HSE06 run on orthorhombic YAlGeO5(100) (No. 55), terminated by 2 O over Ge, 2 O, Y and Al2O2, from the bulk band edges finished: surface IP = 8.78 eV
r2SCAN run on rhombohedral ZnIrF6(10-11) (No. 148), terminated by half a layer of Zn over F, from the bulk band edges finished: surface IP = 7.47 eV
HSE06 run on trigonal CaCd2P2(10-10) (No. 164), terminated by half a layer of Ca over CdP, from the bulk band edges finished: surface IP = 3.45 eV
HSEsol run on LiH2N, atomically thin sheet finished: IP = 5.25 eV
HSE06 run on Cu2HgSiSe4 (Pmn21), (110) surface, ending in HgSe over CuSe, from the bulk band edges finished: surface IP = 5.33 eV
r2SCAN run on trigonal LaNb7O19(10-10) (No. 150), terminated by 2 O over O and 3 O, from the bulk band edges finished: surface IP = 6.68 eV
HSE06 run on Sc2O2Te (I4/mmm), (001) surface, ending in half a plane of Te over Sc, from the bulk band edges finished: surface IP = 5.94 eV
HISS+SOC run on KIrS2 (R3m), (11-20) surface, 16.6 Å film finished: surface IP = 4.10 eV
HSE06 run on Ba4MnSn3O12 (Im-3m), (110) surface, ending in half a plane of O over Ba2MnSnO2, from the bulk band edges finished: surface IP = 6.98 eV
HSE12 run on LiReO3 (R3c), (11-20) surface, 5.1 Å film finished: surface IP = 4.34 eV
HSE06 run on β-Ge3N4 (P63/m), (10-10) surface, ending in Ge over N, from the bulk band edges finished: surface IP = 6.53 eV
r²SCAN+rVV10 run on monoclinic Pd(NO3)2(001) (No. 14), terminated by O over O, from the bulk band edges finished: surface IP = 7.04 eV
HSE06 run on orthorhombic Zn2AlO2N(010) (No. 36), terminated by AlN over Zn2O2, from the bulk band edges finished: surface IP = 6.88 eV
HSE06 run on monoclinic MgAl4O7(100) (No. 15), terminated by O over Al, from the bulk band edges finished: surface IP = 8.74 eV
HSE06 run on tetragonal ordered MgTe0.2Se0.8(100) (No. 119), terminated by Mg5TeSe4 over Mg5TeSe4, from the bulk band edges finished: surface IP = 6.14 eV
r2SCAN run on IrP3O9 (P-1), (001) surface, ending in half a plane of Ir over O, from the bulk band edges finished: surface IP = 6.54 eV
r²SCAN+rVV10 run on rhombohedral Ta(SeO3)F3(0001) (No. 148) finished: surface IP = 9.50 eV
r2SCAN run on Ba2SrWO6 (R-3), (0001) surface, ending in half a plane of Sr over Ba, from the bulk band edges finished: surface IP = 3.42 eV
r²SCAN+rVV10 run on ordered InSe0.5S0.5, atomically thin sheet, bilayer, parallel stacking, S over Se (remark: doubtful) finished: IP = 6.05 eV
PBEsol run on orthorhombic ordered InAs0.2Sb0.8(100) (No. 44), 9.1 Å thick layer finished: surface IP = 4.64 eV
r2SCAN run on monoclinic CdSc4Hf(AsO4)6(010) (No. 8) finished: surface IP = 7.91 eV
r²SCAN+rVV10 run on tetragonal RbCuO(110) (No. 139) finished: surface IP = 2.51 eV
r²SCAN+U run on tetragonal CrGeWO6(100) (No. 102), terminated by 3 O over CrGeW, from the bulk band edges finished: surface IP = 7.02 eV
r2SCAN run on delafossite YbAgO2(0001), terminated by half a layer of Ag over O, from the bulk band edges finished: surface IP = 4.01 eV
HISS+SOC run on Rb2CdSbH (P21/m), (010) surface, 7.1 Å film finished: surface IP = 3.18 eV
r²SCAN+rVV10 run on Sr3In2P4 (Pnnm), (100) surface, ending in half a plane of Sr over In, from the bulk band edges finished: surface IP = 3.45 eV
r²SCAN+rVV10 run on chalcopyrite ZnGeP2(110) (No. 122) finished: surface IP = 5.56 eV
r2SCAN run on half-Heusler DyNiBi(100), terminated by Ni over DyBi, from the bulk band edges (remark: 4f levels left out) finished: surface IP = 3.74 eV
HSE06 run on monoclinic SrB2S4(010) (No. 14), terminated by S over B, from the bulk band edges finished: surface IP = 6.15 eV
r2SCAN run on orthorhombic Y3TaO7(011) (No. 63), terminated by O over 2 O, from the bulk band edges finished: surface IP = 6.32 eV
HSE06 run on monoclinic Cu2ZnGeTeS3(20-1) (No. 8), terminated by Cu2TeS over Ge, from the bulk band edges finished: surface IP = 5.82 eV
r2SCAN run on LaCrS3 (Pnma), (101) surface, ending in S over La, from the bulk band edges finished: surface IP = 5.35 eV